Calculated properties

r2SCAN + spin-orbit coupling run on lizardite (Mg3Si2O9H4) (space group P31m), electron carriers finished: thermopower at 600 K for a doping level of 1e+18 cm⁻³ = -498 uV/K, thermopower at 600 K for a doping level of 1e+19 cm⁻³ = -302 uV/K, thermopower at 600 K for a doping level of 1e+20 cm⁻³ = -128 uV/K
r²SCAN run on Al5PtCa (space group P4/mmm) finished: reflectivity for light of wavelength 450 nm = 52 %, reflectivity for light of wavelength 550 nm = 63 %, reflectivity for light of wavelength 633 nm = 61 %, reflectivity for light of wavelength 650 nm = 60 %